Simulation summary

Li4NiFeO6 in C2 / r2SCAN+U shifted to the HSE06 gap / long-wavelength limit of the optical refractive index n∞: 2.44 / electronic dielectric constant: 5.94 / index of refraction at 589 nm: 2.64 / Δn (long-wavelength limit): 0.220 / Δn at 589 nm: 0.289 / direct absorption onset at α = 1 μm⁻¹: 2.75 eV
ordered KI0.8Cl0.2 in Immm / r2SCAN shifted to the HSE06 gap + spin-orbit coupling / long-wavelength limit of the optical refractive index n∞: 1.70 / electronic dielectric constant: 2.88 / index of refraction at 589 nm: 1.73 / Δn (long-wavelength limit): 0.004 / Δn at 589 nm: 0.005 / Abbe coefficient: 28
CrON in C2/m / r2SCAN shifted to the HSE06 gap / long-wavelength limit of the optical refractive index n∞: 3.70 / electronic dielectric constant: 13.7 / index of refraction at 589 nm: 4.16 / Δn (long-wavelength limit): 0.592
Yb3AuO6 in P-1 / r2SCAN shifted to the HSE06 gap / long-wavelength limit of the optical refractive index n∞: 2.09 / electronic dielectric constant: 4.35 / index of refraction at 589 nm: 2.14 / Δn (long-wavelength limit): 0.245 / Δn at 589 nm: 0.274 / Abbe coefficient: 27
Fr2NaCuF6 in Fm-3m / r2SCAN shifted to the HSE06 gap / long-wavelength limit of the optical refractive index n∞: 1.63 / electronic dielectric constant: 2.65 / index of refraction at 589 nm: 1.66 / Abbe coefficient: 28 / direct absorption onset at α = 1 μm⁻¹: 3.87 eV / calculated energy difference ΔE (absorption onset minus band gap): 0.14 eV
VSbO2Br in P2_1/m / r2SCAN+U shifted to the HSE06 gap / long-wavelength limit of the optical refractive index n∞: 2.14 / electronic dielectric constant: 4.57 / index of refraction at 589 nm: 2.22 / Δn (long-wavelength limit): 0.116 / Δn at 589 nm: 0.126 / Abbe coefficient: 18
K2AlH4F in P4/mmm / r2SCAN shifted to the HSE06 gap / long-wavelength limit of the optical refractive index n∞: 1.56 / electronic dielectric constant: 2.42 / index of refraction at 589 nm: 1.58 / Δn (long-wavelength limit): 0.065 / Δn at 589 nm: 0.077 / Abbe coefficient: 30
K2NdPmTe4 in P2/m / r2SCAN+rVV10 shifted to the HSE06 gap / long-wavelength limit of the optical refractive index n∞: 2.52 / electronic dielectric constant: 6.35 / index of refraction at 589 nm: 2.88 / Δn (long-wavelength limit): 0.187 / Δn at 589 nm: 0.361 / direct absorption onset at α = 1 μm⁻¹: 2.62 eV